Simulation summary

cubic LiZrIrSn intermetallic (space group F-43m, cubic)
functional: TASK
theoretical E_g^dir − E_g (TASK): 0.53 eV